{"compound": "baddeleyite-type HfO₂", "system": "Zr_Hf-La_Hf", "method": "HSE06", "remark": "shallow levels aren't counted", "highest stable charge [e]": 2, "lowest stable charge [e]": -1}
{"compound": "m-ZrO₂", "system": "Sr_Zr-Mg_Zr", "method": "HSE06", "remark": "the host may rearrange around Mg_Zr–Sr_Zr(0); shallow levels aren't counted", "highest stable charge [e]": 0}